DFT results

compound & symmetry & case & functional & remark & result & experiment \\
\hline
potassium sodium chloride (KNaCl2) & #166 & - & r2SCAN+rVV10 shifted to the HSE06 gap & - & RI (long-wavelength limit) 1.57; electronic dielectric constant 2.47; n(589 nm) 1.59; zero-frequency electronic birefringence Δn(0) 0.003; birefringence at 589 nm 0.003; Abbe number 50 & - \\
FeRaTeO6 & #149 & - & r2SCAN+U & - & oxygen electric field gradient (V_zz) 10.2 ×10²¹ V/m²; oxygen electric field gradient (EFG) asymmetry parameter 0.36; magnitude of the O quadrupole coupling constant 6.32 MHz; highest nuclear quadrupole resonance frequency of oxygen 1.85 MHz & - \\
C9H14Br2N4 & P21/m & - & r2SCAN+rVV10 & - & m*_DOS (electrons) 4.0 mₑ; effective DOS N_c (T = 300 K) 2e+20 cm^-3; energy separation to the next conduction band 0.00 eV; hole mass 4.2 mₑ; m_dh* 9.5 mₑ; effective density of states at the valence band edge at 300 K 7.4e+20 cm^-3 & - \\
film of TiB2(0001) on SrCO3(001) & - & - & r2SCAN+rVV10 & this method failed a lab check: work of separation & work per unit area to separate the interface into two free surfaces 1.82 J m⁻² & - \\
lead ytterbium fluoride (PbYbF7) & #4 & - & HSE & - & calculated E_g^dir 4.97 eV & - \\
elemental rubidium & #139 & - & r²SCAN & - & unscreened Drude plasma frequency ħω_p 3.82 eV; energy of the lowest-lying plasmon 3.34 eV; interband absorption edge 18.00 eV; transparency window width above the plasmon energy 14.67 eV; quasi-static Q_LSPR (−ε_1/ε_2) at 633 nm 5.5; total solar absorptance of an opaque surface 16 % & Rb (Im-3m): plasma energy = 3.65 eV (from optical plasma edge, core polarisation neglected) \\
strontium gallium phosphide (Sr3Ga2P4) & #15 & strontium-site lithium, 4e Wyckoff site, (x, y, z) = (0, 0.1, 0.25) & r2SCAN with HSE06 band edges & - & transition level ε(-/+) measured from the VBM 0.31 eV; transition level ε(-/+) measured down from the CBM 1.46 eV & - \\
amorphous In41Sn39Zr20 oxide & - & - & r2SCAN+rVV10 & a learned potential made the glass & mass density 6.463 g/cm^3; Young's modulus 121.741 GPa; cation coordination number (mean) 5.995; mean nearest-neighbour bond distance 2.123 Å; formation energy E_f -2.169 eV per atom & - \\